First-principles data

Within DFT-PBE, NdRu₃Si₂ (P6/mmm) (no spin) is found to have a density ρ of 8.39 g cm⁻³ and an electronic density of states at the Fermi level N(EF) of 1.00 per eV per atom. Within DFT-PBEsol, LaYScTl₉ (P3m1) is found to have a density ρ of 11.34 g cm⁻³, an average nearest-neighbor distance of 3.224 Å, a lattice constant a of 6.674 Å, a cell length c of 8.020 Å, an average distance between La and its 12 nearest neighbours of 3.352 Å and an average distance between Y and its 12 nearest neighbours of 3.320 Å. Within DFT-r2SCAN, Zn₂TiO₄ (zinc orthotitanate) (Imma) is found to have a density ρ of 5.34 g cm⁻³ and a cohesive energy Ec of 5.05 eV/atom. In experiments on Zn2TiO4 (spinel, Fd-3m), the density is 5.12 g/cm³. NiVF₈ (Pc) was studied in r2SCAN+U, where its density ρ equals 3.46 g cm⁻³ and its ΔE vs. competing phases equals 25 meV atom⁻¹. CdPt(BO₃)₂ (R3̄) was studied in r2SCAN+rVV10, where its density ρ equals 6.93 g cm⁻³, its ΔE vs. competing phases equals 3 meV atom⁻¹ and its cohesive energy Ec equals 5.53 eV/atom. Within DFT-PBE, KCuSe (Pnma) is found to have a density ρ of 2.98 g cm⁻³, a ΔE vs. competing phases of -13 meV atom⁻¹ and a cohesive energy Ec of 3.04 eV/atom. Within DFT-r2SCAN, NaLaS₄ (P4/nbm) is found to have a density ρ of 3.54 g cm⁻³, a ΔE vs. competing phases of 30 meV atom⁻¹ and a cohesive energy Ec of 4.20 eV/atom. Within DFT-r2SCAN, Cs₂SbCl₆ (C2/m) is found to have a density ρ of 3.45 g cm⁻³, a ΔE vs. competing phases of 15 meV atom⁻¹ and a cohesive energy Ec of 2.91 eV/atom. Tm₃Ni₂In₄ (P3̄m1) was studied in DFT-r2SCAN, where its density ρ equals 9.37 g cm⁻³, its ΔE vs. competing phases equals 94 meV atom⁻¹ and its electronic density of states at the Fermi level N(EF) equals 0.29 per eV per atom. Lu₂ScRhC₄ (C2/m) was studied in DFT-r2SCAN, where its density ρ equals 9.09 g cm⁻³, its ΔE vs. competing phases equals 36 meV atom⁻¹, its cohesive energy Ec equals 6.62 eV/atom and its electronic density of states at the Fermi level N(EF) equals 0.19 per eV per atom. Within DFT-r2SCAN, Pt₄Se₂SCl₂ (I4̄m2) is found to have a density ρ of 8.80 g cm⁻³. double perovskite barium iron molybdate (Fm3̄m) was studied in r2SCAN+U, where its density ρ equals 6.44 g cm⁻³. EuPt4B (P6/mmm) was studied in DFT-r2SCAN, where its density ρ equals 15.83 g cm⁻³, its cohesive energy Ec equals 5.95 eV/atom and its electronic density of states at the Fermi level N(EF) equals 0.98 per eV per atom. Within r2SCAN+rVV10, Ba₂AcN₂ (P3̄m1) is found to have a density ρ of 6.11 g cm⁻³, a ΔE vs. competing phases of -1 meV atom⁻¹, a cohesive energy Ec of 4.50 eV/atom and an electronic density of states at the Fermi level N(EF) of 0.42 per eV per atom. Within r2SCAN+rVV10, WO(P₂O₇) (C2/m) is found to have a density ρ of 4.65 g cm⁻³, a ΔE vs. competing phases of -13 meV atom⁻¹ and a cohesive energy Ec of 5.77 eV/atom. Within DFT-r2SCAN, K6CaSi8 (Pa-3) is found to have a density ρ of 1.55 g cm⁻³ and a cohesive energy Ec of 3.09 eV/atom.